Computed values

1. Cr3Ge in Pm-3n: AM05 cell volume (Z = 2) 92.34 Å³
2. scheelite lutetium orthoniobate in I4_1/a: DFT-HSE06 cell volume 287.7 Å³, number of atoms in the cell 24, volume per atom 11.99 Å³
3. sphalerite zinc telluride: DFT-PBEsol cell volume 230.4 Å³, number of atoms in the cell 8
4. BAl4P4As in I-4: PBEsol+D3(BJ) cell volume (20 atoms) 367.1 Å³, volume per atom 18.36 Å³
5. Co2Nd3Ge3 in Cmcm: DFT-PBE cell volume 669.1 Å³, number of atoms in the cell 32
6. LiCd2InSe4 in I-42m: DFT-PBEsol cell volume 433.0 Å³, number of atoms in the cell 16, volume per atom 27.06 Å³
7. Hg2SSe in I-42d: Stillinger-Weber (force field) cell volume (16 atoms) 425.3 Å³, volume per atom 26.58 Å³
8. C4Cl3CoO4Ge in R3: HSE06+D3(BJ) cell volume (hexagonal axes) 761.6 Å³, number of formula units Z 3